Computed values

Formula	Symmetry	expt.	Method	Result
LaYO3	Ibca	LaYO3 (Pnma): linear thermal expansion coefficient 11.4 10⁻⁶/K (doped with 10 mol% Sr, moist air, dilatometry)	r2SCAN	average linear thermal expansivity at room temperature 7.2 10⁻⁶/K; mean coefficient of linear thermal expansion from 300 to 1000 K 8.2 10⁻⁶/K; fully quasi-harmonic thermal expansion coefficient at room temperature 7.4 10⁻⁶/K; mean Gruneisen coefficient γ(300 K) 1.35; thermal pressure coefficient γV at room temperature 2.8 MPa/K; ΔVZP/V_static 0.57 % of volume
Cu4P8Si	I41/a	-	r2SCAN	average linear thermal expansivity at room temperature 12.0 10⁻⁶/K; mean coefficient of linear thermal expansion from 300 to 1000 K 13.0 10⁻⁶/K; fully quasi-harmonic thermal expansion coefficient at room temperature 13.4 10⁻⁶/K; mean Gruneisen coefficient γ(300 K) 1.54; thermal pressure coefficient γV at room temperature 3.3 MPa/K; ΔVZP/V_static 0.61 % of volume
BaRh2P2	I4/mmm	-	r2SCAN	average linear thermal expansivity at room temperature 13.3 10⁻⁶/K; fully quasi-harmonic thermal expansion coefficient at room temperature 14.9 10⁻⁶/K; mean Gruneisen coefficient γ(300 K) 1.78; thermal pressure coefficient γV at room temperature 3.5 MPa/K; ΔVZP/V_static 0.47 % of volume
AlB2-type yttrium disilicide	-	YSi2 (phase not stated): linear thermal expansion coefficient 7.8 10⁻⁶/K	r2SCAN	average linear thermal expansivity at room temperature 22.0 10⁻⁶/K; fully quasi-harmonic thermal expansion coefficient at room temperature 30.0 10⁻⁶/K; electronic contribution to the thermal expansion coefficient 0.1 10⁻⁶/K; mean Gruneisen coefficient γ(300 K) 2.90; thermal pressure coefficient γV at room temperature 5.8 MPa/K; ΔVZP/V_static 0.79 % of volume